rhombohedral KHBr2 in R-3m by AM05 → unit cell volume (hexagonal axes) 455.1 Å³, number of formula units Z 3, volume per atom 37.93 Å³
rhombohedral Ga4BP4Sb in R3m by DFT (PBEsol) → unit cell volume (hexagonal axes, 30 atoms) 594.2 Å³
tetragonal CaAg2F8 in P4/mcc by r2SCAN meta-GGA → unit cell volume 330.2 Å³, number of atoms in the cell 22, volume per atom 15.01 Å³
CsNa4Cl5 in Immm by r2SCAN meta-GGA → unit cell volume 538.1 Å³, number of formula units Z 2
triclinic Na6PtF12 in P-1 by r2SCAN meta-GGA → unit cell volume 256.5 Å³, number of atoms in the cell 19
orthorhombic SrAgO2 in Cmmm by r2SCAN meta-GGA → unit cell volume 244.8 Å³, number of formula units Z 4
monoclinic CuBi2O6 in C2 by MACE-MPA-0 (machine-learned potential) → unit cell volume 245.0 Å³, number of formula units Z 2, volume per atom 13.61 Å³
Sr2Cu3O4Br2 in I4/mmm by DFT (PBE) → unit cell volume (Z = 2) 420.9 Å³
monoclinic Ac2VN3 in C2/c by r2SCAN meta-GGA → unit cell volume 803.0 Å³, number of formula units Z 8
trigonal ZrSSe in P3m1 by DFT-LDA → unit cell volume (3 atoms) 66.88 Å³
ReO(PO4) in C2/c by r2SCAN meta-GGA → unit cell volume 336.6 Å³, number of formula units Z 4, volume per atom 12.02 Å³
cubic dinickel silicide in Fm-3m by DFT-LDA → unit cell volume (Z = 4) 141.6 Å³, volume per atom 11.80 Å³
monoclinic InPu2F8 in Cm by r2SCAN meta-GGA → unit cell volume 345.8 Å³, number of formula units Z 2
triclinic BaWC2 in P1 by r2SCAN+rVV10 → unit cell volume (Z = 8) 612.2 Å³
trigonal HfSn3S8 in P-3m1 by PBE+D3(BJ) → unit cell volume 268.4 Å³, number of atoms in the cell 12
rhombohedral Ta4W in R-3m by OFR2 → unit cell volume (hexagonal axes) 259.7 Å³, number of atoms in the cell 15, volume per atom 17.31 Å³
Tl2PtCl4 in P4/mmm by r2SCAN meta-GGA → unit cell volume (7 atoms) 215.9 Å³, volume per atom 30.84 Å³
tetragonal RbBa2SbO in P4/mmm by r2SCAN meta-GGA → unit cell volume 160.4 Å³, number of atoms in the cell 5
trigonal FrFeMo2O8 in P-3 by r2SCAN+U → unit cell volume 228.0 Å³, number of atoms in the cell 12
cubic NaCaAs in F-43m by PET-MAD-S 1.6 (machine-learned potential) → unit cell volume (Z = 4) 329.1 Å³
ZrZnBi2 in Pnma by r2SCAN+rVV10 → unit cell volume (Z = 8) 768.6 Å³, volume per atom 24.02 Å³
monoclinic SnPtS2Se2 in P2/m by PET-OMAD-S+D3(BJ) (machine-learned potential) → unit cell volume 119.8 Å³, number of atoms in the cell 6
rhombohedral Ba3GaN3 in R-3c by r2SCAN meta-GGA → unit cell volume (hexagonal axes, 42 atoms) 959.3 Å³
La5Bi4Sb in Immm by MACE-MPA-0 (machine-learned potential) → unit cell volume 736.2 Å³, number of atoms in the cell 20, volume per atom 36.81 Å³